Ni$_{3}$Sc$_{5}$ (P6$_{3}$/mcm) was studied in r²SCAN, where its number of 3d electrons per scandium atom in filled states equals 1.9, its centre of gravity of the occupied Sc 3d states with respect to the Fermi energy equals -1.67 eV, its number of 3d electrons per nickel atom in filled states equals 8.9 and its centre of gravity of the occupied Ni 3d states with respect to the Fermi energy equals -2.14 eV.
KHgF4 (I4/mcm) was studied in r²SCAN, where its number of 3p electrons per potassium atom in filled states equals 6.0, its centre of gravity of the occupied K 3p states with respect to the top of the valence band equals -9.84 eV, its number of 5d electrons per mercury atom in filled states equals 9.5, its centre of gravity of the occupied Hg 5d states with respect to the top of the valence band equals -5.21 eV, its number of 2p electrons per fluorine atom in filled states equals 5.6 and its centre of gravity of the occupied F 2p states with respect to the top of the valence band equals -2.23 eV.
Ir$_{4}$MgLa$_{2}$P$_{3}$ (P-4m2) was studied in r²SCAN, where its number of 3p electrons per phosphorus atom in filled states equals 3.6 and its centre of gravity of the occupied P 3p states with respect to the Fermi energy equals -5.14 eV.
IrMnHf$_{2}$ (P4/mmm) was studied in r²SCAN, where its number of 5d electrons per hafnium atom in filled states equals 3.1, its centre of gravity of the occupied Hf 5d states with respect to the Fermi energy equals -2.76 eV, its number of 3d electrons per manganese atom in filled states equals 6.0, its centre of gravity of the occupied Mn 3d states with respect to the Fermi energy equals -1.32 eV, its number of 5d electrons per iridium atom in filled states equals 8.0 and its centre of gravity of the occupied Ir 5d states with respect to the Fermi energy equals -3.63 eV.